Calculated properties

- B2 IrAl in Pm-3m, #221: MACE-MPA-0 (machine-learned potential) volume of the conventional unit cell (2 atoms) 27.26 Å³
- Hf4ZrC5 in I4/m, #87: PBEsol volume of the conventional unit cell (20 atoms) 246.5 Å³, volume per atom 12.32 Å³
- Ge2H8N2 in P2_1/c, #14: rVV10 volume of the conventional unit cell 257.9 Å³, number of formula units Z 2
- Tl2SnF6 in P-3m1, #164: rSCAN volume of the conventional unit cell 149.4 Å³, number of atoms in the cell 9
- Pm2O3 in P-3m1, #164: PBEsol volume of the conventional unit cell 73.30 Å³, number of atoms in the cell 5
- Hf2NbNiSi4 in Pm, #6: PET-OMat-S (machine-learned potential) volume of the conventional unit cell 127.8 Å³, number of atoms in the cell 8, volume per atom 15.98 Å³
- MgSi3 in P2_1/m, #11: r2SCAN volume of the conventional unit cell 1266 Å³, number of formula units Z 16
- Ba2VO4 in I4/mmm: SevenNet-l3i5 (machine-learned potential) volume of the conventional unit cell 222.3 Å³, number of atoms in the cell 14
- HfSi2PoO8 in C2/m: r2SCAN volume of the conventional unit cell (Z = 2) 311.0 Å³
- Ti4CuGa5 in P4/m, #83: PBEsol volume of the conventional unit cell (10 atoms) 147.8 Å³
- Ag2PtH4 in I4/mmm, #139: PBEsol volume of the conventional unit cell 146.3 Å³, number of formula units Z 2, volume per atom 10.45 Å³
- In3GaSbAs3 in R3m: MACE-MPA-0 (machine-learned potential) volume of the conventional unit cell (hexagonal axes) 713.7 Å³, number of formula units Z 3
- Ce3Pt3Sb4 in I-43d, #220: r²SCAN+rVV10 volume of the conventional unit cell 936.8 Å³, number of atoms in the cell 40, volume per atom 23.42 Å³
- CoTe in P6_3/mmc, #194: r²SCAN+rVV10 volume of the conventional unit cell 73.32 Å³, number of formula units Z 2
- Ba2ScCoO5 in Imma, #74: PBE+U volume of the conventional unit cell 558.0 Å³, number of formula units Z 4, volume per atom 15.50 Å³
- Ba4B11O20F in Cmc2_1, #36: HSEsol volume of the conventional unit cell (144 atoms) 1711 Å³, volume per atom 11.88 Å³
- Zr2VB2 in P4/mbm, #127: r2SCAN volume of the conventional unit cell 137.8 Å³, number of atoms in the cell 10
- Al3P2As in I-4m2: PBEsol volume of the conventional unit cell (12 atoms) 255.6 Å³
- LiK2AlCl6 in Fm-3m, #225: r2SCAN volume of the conventional unit cell (Z = 4) 920.0 Å³
- Ge2SiO6 in Ibam, #72: r2SCAN volume of the conventional unit cell (Z = 4) 541.4 Å³
- Rh2Pt in P-3m1, #164: TM volume of the conventional unit cell 42.54 Å³, number of atoms in the cell 3
- CaLaNi2S6 in Fm-3m, #225: PBEsol volume of the conventional unit cell 716.6 Å³, number of atoms in the cell 40
- SiN2 in Pa-3, #205: GFN1-xTB (tight binding) volume of the conventional unit cell 92.43 Å³, number of atoms in the cell 12, volume per atom 7.703 Å³
- Ti9GeS16 in P-3m1: r2SCAN volume of the conventional unit cell (26 atoms) 499.5 Å³
- Li2TlICl2 in I-42m: PBEsol volume of the conventional unit cell (Z = 4) 621.1 Å³, volume per atom 25.88 Å³
- TlWSbO6 in Ima2, #46: r²SCAN+rVV10 volume of the conventional unit cell 541.4 Å³, number of formula units Z 4
- Ag5PdSn2 in I4/mmm: PET-OMAD-S (machine-learned potential) volume of the conventional unit cell (16 atoms) 282.5 Å³, volume per atom 17.66 Å³
- MgBe2(PO4)2 in P-4, #81: HSE06 volume of the conventional unit cell (13 atoms) 142.7 Å³
- WMo4C5 in P-6m2, #187: PBEsol volume of the conventional unit cell 101.8 Å³, number of formula units Z 1
- NiPdAu2Sn8 in I4/mmm: r2SCAN volume of the conventional unit cell (Z = 2) 559.6 Å³
- CdHgZnTe3 in P3m1, #156: PBEsol volume of the conventional unit cell (6 atoms) 193.1 Å³
- LuZrF7 in P2_1, #4: r2SCAN volume of the conventional unit cell (Z = 2) 269.6 Å³